Q: What does DFT-r2SCAN give for substitutional gallium on the germanium site (Ga_Ge) in Cu2ZnGeS2Se2 [Fmm2] (x_Ga = 12.5%)?
A: The length of lattice vector a is 7.598 Å, the cell parameter along the b axis is 7.719 Å, the c lattice constant is 10.95 Å, the ⟨d_NN⟩ (dopant site, 4-fold coordination) is 2.351 Å and the relative change in volume per atom is -0.050 %.